r²SCAN run on NiPdZnAl (space group P4mm, no. 99) finished: real part of the dielectric constant at a wavelength of 633 nm = -5.6, optical dielectric constant (imaginary part, 633 nm) = 9.2
GGA-PBEsol run on Pt2B (space group Fm-3m, no. 225) finished: formation energy from the elements = -0.2 eV per atom
r²SCAN+rVV10 run on I-42d MgGeP2(101) on I-42d CuGaSe2(101), fit 2 finished: distance between the closest film and substrate atoms = 2.16 Å
r²SCAN+rVV10 with HSE06 band edges run on trigonal Te (10-10)/cubic Y2O3 (110) stack finished: Ev(film) - Ev(substrate) = 2.40 eV, Ec(film) - Ec(substrate) = -2.87 eV
HSE06 run on hexagonal La2O3, defect pair of Zr substituting for La and Si substituting for La (Zr_La–Si_La) (remark: the host may rearrange around Si_La–Zr_La(+3)) finished: binding energy Eb ((Si_La-Zr_La) (q = +3) formed from Si_La (q = +1) + Zr_La (q = +1) + h⁺, positive means attraction) = 0.47 eV
r²SCAN run on Ca3Ag2Au2 (space group Cmmm, no. 65) finished: DOS at the Fermi level = 0.45 per eV per atom
LDA run on TaZn3 (space group P-6m2, no. 187) finished: computed VBM–CBM gap = 0.0 eV
PET-OMat-S (machine-learned potential) run on MoPt3 (space group Pmmn), -0.8% biaxial strain in the (100) plane finished: V/N = 15 Å^3/atom